{"compound": "P-62m TaN(11-20) on Fm-3m CaS(100)", "method": "r2SCAN+rVV10", "shortest distance across [Å]": 2.69}